DFT results

Zr2C (space group P-31m)
functional: DFT (r2SCAN)
volume of the unit cell: 153.2 Å³
number of atoms in the cell: 9

RuNi2Ga3 (space group P4/mmm)
functional: r2SCAN+rVV10
unit cell volume (Z = 1): 74.31 Å³

Al5GaSb3As3 (space group Pm)
functional: DFT-PBEsol
volume of the unit cell (12 atoms): 311.3 Å³
volume per atom: 25.94 Å³

Pb2NaRbSb2 (space group P3m1)
functional: PET-OMat-S (machine-learned potential)
volume of the conventional unit cell (6 atoms): 228.9 Å³

LiCa2AuP2 (space group P-6m2)
functional: r2SCAN+rVV10
volume of the conventional unit cell: 119.2 Å³
number of atoms in the cell: 6

PbIn2Br6 (space group R3)
functional: DFT (LDA)
unit cell volume (hexagonal axes, Z = 3): 891.7 Å³

TiSiO4 (space group Cmmm)
functional: DFT (r2SCAN)
conventional cell volume: 109.4 Å³
number of atoms in the cell: 12

CO2 (space group C2/c)
functional: DFT-PBEsol
conventional cell volume: 185.1 Å³
number of formula units Z: 8

HfNbN2 (space group Imma)
functional: DFT-PBEsol
unit cell volume (32 atoms): 349.0 Å³
volume per atom: 10.91 Å³

LuHfTaO6 (space group P42nm)
functional: r2SCAN+D3(BJ)-ATM
unit-cell volume (18 atoms): 227.0 Å³

Cr5Ti (space group C2/m)
functional: MACE-MPA-0 (machine-learned potential)
cell volume V (Z = 2): 149.2 Å³
volume per atom: 12.43 Å³

K3TbP2O8 (space group P21/m)
functional: DFT (r2SCAN)
unit-cell volume (Z = 2): 388.9 Å³

Zr3CN (space group Imm2)
functional: PET-OMat-S (machine-learned potential)
unit cell volume: 152.4 Å³
number of formula units Z: 2
volume per atom: 15.24 Å³

Cu4OSe (space group P-43m)
functional: MACE-MPA-0 (machine-learned potential)
cell volume: 106.4 Å³
number of atoms in the cell: 6

AlHSe (space group P21/c)
functional: r2SCAN+rVV10
conventional cell volume: 402.7 Å³
number of formula units Z: 8

Li2HfCl6 (space group P-31c)
functional: r2SCAN+rVV10
unit-cell volume (Z = 2): 398.9 Å³

Si4C2SnGe (space group Pm)
functional: GFN1-xTB (tight binding)
conventional cell volume (8 atoms): 138.4 Å³

Au2YbSi2 (space group I4/mmm)
functional: DFT (r2SCAN)
cell volume V (Z = 2): 184.9 Å³
volume per atom: 18.49 Å³

GaScN2 (space group Cm)
functional: PET-OMAD-S (machine-learned potential)
unit-cell volume: 297.3 Å³
number of formula units Z: 6
volume per atom: 12.39 Å³

CuKCs4O2Se (space group P4/mmm)
functional: LAK
conventional cell volume (Z = 1): 319.8 Å³
volume per atom: 35.53 Å³

Li2BeGeO4 (space group I-4)
functional: r2SCAN+rVV10
volume of the unit cell: 147.5 Å³
number of formula units Z: 2

GaCdAgS3 (space group Cm)
functional: r2SCAN+rVV10
cell volume V: 269.9 Å³
number of formula units Z: 2

BiCdBa6Sb (space group P-6)
functional: DFT (r2SCAN)
unit cell volume: 401.7 Å³
number of formula units Z: 1

Pb2Ir (space group Fm-3m)
functional: vdW-DF2
unit-cell volume (Z = 4): 339.0 Å³